Simulation summary

PBE gives Sn$_{2}$SiGe$_{5}$ [P$\bar{4}$2m] a cell volume V of 210.0 Å³ and a number of formula units Z of 1.
HSE12s+SOC predicts that Au$_{5}$Al$_{3}$ [Cmmm] has a unit-cell volume (16 atoms) of 261.3 Å³.
PBEsol predicts that AuBiS$_{2}$ [R$\bar{3}$m] has a unit cell volume (hexagonal axes, 12 atoms) of 337.3 Å³.
PBEsol predicts that Hf$_{2}$TiCN [R3m] has a volume of the conventional unit cell (hexagonal axes, 15 atoms) of 198.6 Å³.
r2SCAN+rVV10 predicts that CdGa$_{2}$S$_{4}$ (cadmium gallium sulfide) [I$\bar{4}$2m] has a volume of the conventional unit cell (Z = 2) of 310.2 Å³.
r2SCAN+rVV10 gives SrAu$_{2}$GeSe$_{2}$S$_{2}$ [C2] a unit cell volume of 402.6 Å³ and a number of atoms in the cell of 16.
r2SCAN predicts that Sc$_{2}$Mn$_{3}$Co [Cmcm] has a unit cell volume of 375.8 Å³ and a number of formula units Z of 4.
PET-OMat-S (machine-learned potential) gives Pt$_{2}$CoVSi$_{4}$ [Pm] a conventional cell volume of 113.5 Å³ and a number of atoms in the cell of 8.